DFT results

When SnPbK₂Br₆ (R3, no. 146) is calculated with r2SCAN+rVV10, the volume of the unit cell (hexagonal axes) is 1100 Å³ and the number of atoms in the cell is 30.

We ran r²SCAN on CsLaSTe (R3m) and found that its volume of the conventional unit cell (hexagonal axes) is 455.2 Å³ and its number of atoms in the cell is 12.

When Mn₄Dy₃NaB₁₆ (Pm, no. 6) is calculated with r²SCAN, the volume of the unit cell (24 atoms) is 228.2 Å³.

When BaRhO3 (P63/mmc) is calculated with PBE, the volume of the unit cell (10 atoms) is 147.0 Å³.

When NiPd₃ (C2/c, no. 15) is calculated with PBEsol, the volume of the conventional unit cell (Z = 4) is 218.7 Å³.

When ZnSnS3 (R-3) is calculated with r2SCAN+D3(BJ), the unit cell volume (hexagonal axes) is 635.9 Å³ and the number of formula units Z is 6.

When PtPd₂Ni (P4/mmm, no. 123) is calculated with r²SCAN, the unit cell volume (Z = 1) is 56.32 Å³.

We ran PBEsol on ordered Na₀.₅Li₀.₅AlTe₂ (I4̄, no. 82) and found that its cell volume is 506.9 Å³ and its number of atoms in the cell is 16.

When SrAu2ThO4 (C2/m) is calculated with HSE06, the unit cell volume is 307.0 Å³, the number of atoms in the cell is 16 and the volume per atom is 19.19 Å³.

We ran r²SCAN on Pd₄RhFe₄ (I4/mmm, no. 139) and found that its unit cell volume (Z = 2) is 249.1 Å³ and its volume per atom is 13.84 Å³.

We ran PET-OMat-S (machine-learned potential) on ordered Mo₀.₅W₀.₅Si₂ (Cmmm, no. 65) and found that its volume of the unit cell (12 atoms) is 163.5 Å³.

When Li4PdCdGa2 (R3m) is calculated with PET-OMAD-S (machine-learned potential), the cell volume V (hexagonal axes, Z = 3) is 354.9 Å³.

When Ga₂ZnCuLa (I4̄m2, no. 119) is calculated with HSE06, the unit cell volume (Z = 2) is 193.0 Å³.

When Bi₂SeO₁₀Te₂ (C2/c, no. 15) is calculated with r2SCAN+rVV10, the cell volume V is 899.4 Å³ and the number of atoms in the cell is 60.

We ran r²SCAN on PtPd₃B (Imma, no. 74) and found that its unit cell volume is 275.4 Å³, its number of formula units Z is 4 and its volume per atom is 13.77 Å³.

We ran HISS on Ge₂Sc (Fmmm, no. 69) and found that its conventional cell volume is 221.3 Å³ and its number of formula units Z is 4.